DFT results

Hg₅IrU₃ (P6̄2m, no. 189)
functional: DFT (PBE)
conventional cell volume (9 atoms): 203.2 Å³
volume per atom: 22.58 Å³

ordered CdS₀.₅Te₀.₅ (P4̄m2, no. 115)
functional: DFT (PBE)
conventional cell volume (4 atoms): 123.9 Å³
volume per atom: 30.97 Å³

ordered PtSe₀.₅S₀.₅ (P4₂, no. 77)
functional: r2SCAN meta-GGA
conventional cell volume (16 atoms): 297.2 Å³
volume per atom: 18.58 Å³

hcp Cu (P6₃/mmc, no. 194)
functional: MACE-MPA-0 (machine-learned potential)
conventional cell volume: 24.09 Å³
number of atoms in the cell: 2

Au₂Pt₃ (P3̄m1, no. 164)
functional: EAM (force field)
conventional cell volume: 83.36 Å³
number of atoms in the cell: 5

Cd₄MgSe₂Te₃ (R3m, no. 160)
functional: r2SCAN meta-GGA
conventional cell volume (hexagonal axes, 30 atoms): 969.0 Å³
volume per atom: 32.30 Å³

CaMgBiF (P4/nmm)
functional: r2SCAN meta-GGA
conventional cell volume: 179.0 Å³
number of atoms in the cell: 8

CuPt₃ (P4/mmm, no. 123)
functional: r2SCAN+SOC
conventional cell volume (4 atoms): 57.57 Å³

SnLu₂S₅ (Pmmn, no. 59)
functional: r2SCAN meta-GGA
conventional cell volume (Z = 2): 400.5 Å³

Ga₂NAs (R3m, no. 160)
functional: DFT-LDA
conventional cell volume (hexagonal axes): 197.6 Å³
number of formula units Z: 3

LiCO₃ (R3̄c, no. 167)
functional: DFT (PBEsol)
conventional cell volume (hexagonal axes, 30 atoms): 290.3 Å³

CsCl-type AlIr
functional: DFT-LDA
conventional cell volume (Z = 1): 26.23 Å³
volume per atom: 13.12 Å³